Within PBE0, the N–Zr complex (N_i–Zr_Al) in wurtzite aluminium nitride (space group P6_3mc, #186) is found to have a binding energy (positive if they attract) (Zr_Al(+1) + N_i(+1) → Zr_Al–N_i(+2)) of -0.58 eV, a binding energy (positive if they attract) (Zr_Al(+1) + N_i(0) → Zr_Al–N_i(+1)) of 0.90 eV, a binding energy (positive if they attract) (Zr_Al(+1) + N_i(-1) → Zr_Al–N_i(0)) of 1.73 eV and a binding energy (positive if they attract) (Zr_Al(-1) + N_i(-1) → Zr_Al–N_i(-2)) of 2.84 eV. Within HSE06, the H–vacancy complex (H_i–V_Sn) in rutile tin(IV) oxide (space group P4_2/mnm, #136) (remark: the host may rearrange around v_Sn–H_i(0); v_Sn–H_i can rearrange into a lower defect; the host may rearrange around v_Sn(-1); v_Sn can rearrange into a lower defect) is found to have a binding energy (positive if they attract) (v_Sn(-1) + H_i(+1) → v_Sn–H_i(0)) of 2.32 eV. The Si–Sc complex (Si_Hf–Sc_Hf) in ordered Hf0.5Zr0.5O2 (space group Pc, #7) (an ordered alloy) was studied in r2SCAN (remark: some electrons of Sc_Hf–Si_Hf(-2) may be the host's own), where its binding energy (positive if they attract) (Sc_Hf(-1) + Si_Hf(-1) → Sc_Hf–Si_Hf(-2)) equals 0.05 eV. Within HSE06, the vacancy–N complex (V_O–N_O) in alpha-quartz germanium(IV) oxide (space group P3_121, #152) (remark: N_O–v_O(0) has rearranged away from the named sites) is found to have a binding energy (positive if they attract) (between neutral defects) of 1.26 eV. Within HSE06, the vacancy–Ta complex (V_O–Ta_Zr) in m-zirconium(IV) oxide is found to have a binding energy (positive if they attract) (Ta_Zr(+1) + v_O(+2) → Ta_Zr–v_O(+3)) of -0.32 eV, a binding energy (positive if they attract) (Ta_Zr(+1) + v_O(+1) → Ta_Zr–v_O(+2)) of -0.07 eV, a binding energy (positive if they attract) (Ta_Zr(+1) + v_O(0) → Ta_Zr–v_O(+1)) of 0.34 eV, a binding energy (positive if they attract) (Ta_Zr(0) + v_O(0) → Ta_Zr–v_O(0)) of 0.55 eV and a binding energy (positive if they attract) (Ta_Zr(0) + v_O(-1) → Ta_Zr–v_O(-1)) of 0.65 eV. Within HSE06, the N–Al complex (N_O–Al_Ga) in monoclinic gallium sesquioxide (remark: Al_Ga–N_O(+3) has rearranged away from the named sites) is found to have a binding energy (positive if they attract) (Al_Ga(0) + N_O(+3) → Al_Ga–N_O(+3)) of -0.07 eV. Within HSE06, the As–As complex (As_Ge–As_Ge) in diamond-cubic germanium is found to have a binding energy (positive if they attract) (Fermi level at the valence band's top) of -0.55 eV, a binding energy (positive if they attract) (Fermi level at mid-gap) of -0.49 eV, a binding energy (positive if they attract) (Fermi level at the conduction band's bottom) of 0.19 eV and a binding energy (positive if they attract) (between neutral defects) of 0.19 eV. The Zr–F complex (Zr_Y–F_O) in cubic yttrium sesquioxide was studied in HSE06, where its binding energy (positive if they attract) (Fermi level at the host's own trapped hole's level) equals -0.40 eV, its binding energy (positive if they attract) (Fermi level at mid-gap) equals -0.40 eV, its binding energy (positive if they attract) (Fermi level at the conduction band's bottom) equals 0.15 eV and its binding energy (positive if they attract) (between neutral defects) equals 0.56 eV. Within PBE0, C on O's site next to a vacancy of O in bixbyite In2O3 (space group Ia-3) (remark: C_O–v_O(+8) may not be converged; the host may rearrange around C_O–v_O(+8); C_O(+6) may not be converged) is found to have a binding energy (positive if they attract) (C_O(+6) + v_O(+2) → C_O–v_O(+8)) of -2.73 eV. Within HSE06, the vacancy–C complex (V_As–C_As) in cubic boron monoarsenide (remark: C_As–v_As(0) can rearrange into a lower defect; v_As(+1) can rearrange into a lower defect) is found to have a binding energy (positive if they attract) (Fermi level at the valence band's top) of 0.92 eV. The N–F complex (N_O–F_O) in rhombohedral lanthanum aluminium oxide (space group R-3c, #167) was studied in r2SCAN (remark: the host may rearrange around F_O–N_O(+2)), where its binding energy (positive if they attract) (F_O(+1) + N_O(+1) → F_O–N_O(+2)) equals -0.16 eV. The Sn–Al complex (Sn_Ga–Al_Ga) in wurtzite gallium mononitride (space group P6_3mc, #186) was studied in HSE06, where its binding energy (positive if they attract) (Al_Ga(0) + Sn_Ga(+1) → Al_Ga–Sn_Ga(+1)) equals 0.02 eV.